Simulation summary

Formula  Symmetry  Case  Method  Remark  Result
rutile SnO2  P42/mnm  In on Sn's site next to Zn on Sn's site  PBE0  the host may rearrange around In_Sn–Zn_Sn(-1)  (−1/−2) thermodynamic transition level above the valence band edge 1.94 eV
ordered Cd<sub>0.25</sub>Hg<sub>0.25</sub>Zn<sub>0.5</sub>Te<sub>0.25</sub>Se<sub>0.75</sub>  Cm  -  DFT-PBEsol  -  mean atomic volume 26.6 Å³/atom